Simulation summary

| compound | symmetry | functional | result |
|---|---|---|---|
| Pd₃Zn₂Zr | P-3m1 | r2SCAN | formation energy relative to the convex hull 43 meV/atom; cohesive energy of the solid 4.11 eV/atom; density of states at the Fermi level 0.50 per eV per atom; band-structure Sommerfeld coefficient γ_band 7.02 mJ/(mol K²); mass density 9.64 g/cm^3 |
| Cr₃InPd₁₂ | P4/mmm | r2SCAN | formation energy relative to the convex hull 9 meV/atom; cohesive energy of the solid 4.12 eV/atom; density of states at the Fermi level 1.16 per eV per atom; band-structure Sommerfeld coefficient γ_band 43.5 mJ/(mol K²); mass density 10.68 g/cm^3 |
| Ba3SrCa4 | I4/mmm | r2SCAN | formation energy relative to the convex hull 51 meV/atom; cohesive energy of the solid 1.99 eV/atom; density of states at the Fermi level 1.36 per eV per atom; band-structure Sommerfeld coefficient γ_band 25.68 mJ/(mol K²); mass density 2.58 g/cm^3 |
| BiO₆Rb₂Te | R-3m | r2SCAN | formation energy relative to the convex hull 46 meV/atom; cohesive energy of the solid 3.66 eV/atom; density of states at the Fermi level 0.16 per eV per atom; band-structure Sommerfeld coefficient γ_band 3.7 mJ/(mol K²); mass density 6.07 g/cm^3; ΔHf (incl. SOC) -1.298 eV/atom |
| La3Se2S | P-3m1 | r2SCAN+rVV10 | formation energy relative to the convex hull 3 meV/atom; cohesive energy of the solid 5.86 eV/atom; density of states at the Fermi level 0.60 per eV per atom; band-structure Sommerfeld coefficient γ_band 8.52 mJ/(mol K²); mass density 6.19 g/cm^3 |
| Sr3Tl5 | Cmcm | r2SCAN | formation energy relative to the convex hull 22 meV/atom; cohesive energy of the solid 2.42 eV/atom; density of states at the Fermi level 0.50 per eV per atom; band-structure Sommerfeld coefficient γ_band 9.36 mJ/(mol K²); mass density 8.25 g/cm^3; ΔHf (incl. SOC) -0.505 eV/atom |
| AgSn₄ | P4/nbm | r2SCAN | formation energy relative to the convex hull 151 meV/atom; cohesive energy of the solid 3.03 eV/atom; density of states at the Fermi level 0.49 per eV per atom; band-structure Sommerfeld coefficient γ_band 5.80 mJ/(mol K²); mass density 7.47 g/cm^3; ΔHf (incl. SOC) 0.155 eV/atom |
| AsCdPt₅ | P4/mmm | r2SCAN | formation energy relative to the convex hull 0.0 meV/atom; cohesive energy of the solid 4.92 eV/atom; density of states at the Fermi level 0.41 per eV per atom; band-structure Sommerfeld coefficient γ_band 6.72 mJ/(mol K²); mass density 16.86 g/cm^3; ΔHf (incl. SOC) -0.257 eV/atom |
| AlHfTi₂ | P4/mmm | r2SCAN | formation energy relative to the convex hull 35 meV/atom; cohesive energy of the solid 5.08 eV/atom; density of states at the Fermi level 0.84 per eV per atom; band-structure Sommerfeld coefficient γ_band 7.96 mJ/(mol K²); mass density 6.98 g/cm^3; ΔHf (incl. SOC) -0.250 eV/atom |
| Zr2AlN | P63/mmc | r2SCAN | formation energy relative to the convex hull 57 meV/atom; cohesive energy of the solid 6.14 eV/atom; density of states at the Fermi level 0.37 per eV per atom; band-structure Sommerfeld coefficient γ_band 3.52 mJ/(mol K²); mass density 5.65 g/cm^3 |
| Au₅PdY₆ | Cmmm | r2SCAN | formation energy relative to the convex hull 43 meV/atom; cohesive energy of the solid 4.74 eV/atom; density of states at the Fermi level 0.53 per eV per atom; band-structure Sommerfeld coefficient γ_band 15.0 mJ/(mol K²); mass density 9.87 g/cm^3; ΔHf (incl. SOC) -0.934 eV/atom |
| CoIrLa₂ | Amm2 | r2SCAN | formation energy relative to the convex hull 163 meV/atom; cohesive energy of the solid 5.28 eV/atom; density of states at the Fermi level 0.64 per eV per atom; band-structure Sommerfeld coefficient γ_band 6.08 mJ/(mol K²); mass density 9.05 g/cm^3; ΔHf (incl. SOC) -0.340 eV/atom |
| Ir₂PtSc₃ | P4/mmm | r2SCAN | formation energy relative to the convex hull 9 meV/atom; cohesive energy of the solid 6.51 eV/atom; density of states at the Fermi level 0.36 per eV per atom; band-structure Sommerfeld coefficient γ_band 5.04 mJ/(mol K²); mass density 11.67 g/cm^3; ΔHf (incl. SOC) -1.155 eV/atom |
| MoTaW₁₄ | Cmmm | r2SCAN | formation energy relative to the convex hull 4 meV/atom; cohesive energy of the solid 7.85 eV/atom; density of states at the Fermi level 0.35 per eV per atom; band-structure Sommerfeld coefficient γ_band 13.0 mJ/(mol K²); mass density 18.5 g/cm^3; ΔHf (incl. SOC) -0.030 eV/atom |
| Sr4Cu2Fe3O8Se2 | I4/mmm | r2SCAN | formation energy relative to the convex hull 3 meV/atom; cohesive energy of the solid 5.02 eV/atom; density of states at the Fermi level 0.13 per eV per atom; band-structure Sommerfeld coefficient γ_band 5.9 mJ/(mol K²); mass density 5.62 g/cm^3 |
| Sc₃Se | Pnma | r2SCAN | formation energy relative to the convex hull 24 meV/atom; cohesive energy of the solid 4.55 eV/atom; density of states at the Fermi level 0.27 per eV per atom; band-structure Sommerfeld coefficient γ_band 2.56 mJ/(mol K²); mass density 4.06 g/cm^3 |